Simulation summary

Compound	Symmetry	Functional	Remark	Result
TaTiYO6	No. 102	SOGGA	-	cell volume V (Z = 2) 216.5 Å³
Ga4Se3S	Cm	PET-OMat-S+D3(BJ) (machine-learned potential)	-	cell volume V 762.5 Å³; number of formula units Z 4
ZrHf3N4	No. 221	PBEsol	-	cell volume V 91.53 Å³; number of formula units Z 1
Mn4C3O	No. 65	r2SCAN	-	cell volume V (16 atoms) 146.3 Å³
C12H14Ru	No. 19	PET-OMAD-S+D3(BJ) (machine-learned potential)	-	cell volume V 850.8 Å³; number of formula units Z 4
Ba2Zr6BCl17	I4/m	r2SCAN+rVV10	-	cell volume V (52 atoms) 1286 Å³
CuZn2WAs4	I-42m	r2SCAN	-	cell volume V (16 atoms) 354.6 Å³; volume per atom 22.16 Å³
Ti2PN	No. 166	r2SCAN+rVV10	-	cell volume V (hexagonal axes, Z = 3) 146.6 Å³
Al4Cu5Ni	No. 8	PET-OMat-S (machine-learned potential)	-	cell volume V 268.5 Å³; number of atoms in the cell 20
MnCoNi3MgO7	No. 12	HSE06	-	cell volume V (Z = 4) 500.8 Å³; volume per atom 9.630 Å³
SnHgAu2S2Te2	No. 42	r2SCAN	-	cell volume V (32 atoms) 914.7 Å³
CuRu7	No. 123	GFN1-xTB (tight binding)	doubtful: it relaxed to a cell whose proportions differ from the given one's by over 8%	cell volume V 117.9 Å³; number of formula units Z 1; volume per atom 14.73 Å³
Zn5Ni2La	No. 71	r2SCAN	-	cell volume V 259.8 Å³; number of formula units Z 2
Bi	I4/mcm	r2SCAN+rVV10	-	cell volume V (32 atoms) 1019 Å³
AuCu	Pmmn	EAM (force field)	doubtful: it relaxed to a cell whose proportions differ from the given one's by over 8%	cell volume V (Z = 2) 55.87 Å³
AlUB4	No. 65	r2SCAN	-	cell volume V (Z = 4) 244.6 Å³; volume per atom 10.19 Å³
Al2CuNi	No. 225	PET-OMat-S (machine-learned potential)	-	cell volume V (Z = 4) 200.3 Å³
Cs3H2F	No. 164	PBEsol	-	cell volume V 173.9 Å³; number of formula units Z 1; volume per atom 28.98 Å³
BaSrO4	No. 12	r2SCAN+rVV10	-	cell volume V 182.3 Å³; number of formula units Z 2; volume per atom 15.19 Å³
Rh3CoNb4	No. 42	r2SCAN+rVV10	-	cell volume V 486.5 Å³; number of formula units Z 4
HfTaN2	P-6m2	PET-MAD-S 1.6 (machine-learned potential)	-	cell volume V 43.88 Å³; number of atoms in the cell 4; volume per atom 10.97 Å³
NiBa2H5	No. 107	r2SCAN	-	cell volume V (16 atoms) 245.1 Å³
alpha-Mg3Sb2	-	PBEsol+D3(BJ)	-	cell volume V 124.8 Å³; number of atoms in the cell 5
Bi2SeS2	No. 62	r2SCAN+rVV10	-	cell volume V (Z = 4) 522.0 Å³
GaAuZr6	No. 200	TM	-	cell volume V (8 atoms) 163.6 Å³
Pb2Ru	No. 123	GAM	-	cell volume V 78.51 Å³; number of atoms in the cell 3
Sn2GeN4	Imma	r2SCAN	-	cell volume V 340.0 Å³; number of atoms in the cell 28
Na2SrSnS4	I-42m	PBEsol	-	cell volume V (16 atoms) 359.4 Å³
VOF2	No. 44	r2SCAN+D3(BJ)	-	cell volume V (8 atoms) 93.61 Å³
NaRbAu2	P4/mmm	r2SCAN+D3(BJ)	-	cell volume V (4 atoms) 104.6 Å³
Au3Ba4Ge20	No. 223	optB88-vdW	-	cell volume V 1303 Å³; number of atoms in the cell 54; volume per atom 24.13 Å³
InZn5Sr12	No. 71	r2SCAN	-	cell volume V 1383 Å³; number of formula units Z 2; volume per atom 38.43 Å³